Q: What does phonons alone in r2SCAN, at 300 K give for Y2Pd5Au5 [C2/m]?
A: The electronic mean free path ℓ at T = 300 K calculated with r²SCAN is 17.5 nm.

Q: What does phonons alone in r2SCAN, at 300 K give for Ag₂LiSb [I4/mmm]?
A: The electronic mean free path ℓ at T = 300 K calculated with r²SCAN is 8.8 nm.

Task: estimate the phonons alone in r2SCAN, at 300 K result for Ni₃Si₄ [R3̄m].
Answer: electronic mean free path ℓ at T = 300 K calculated with r²SCAN 8.9 nm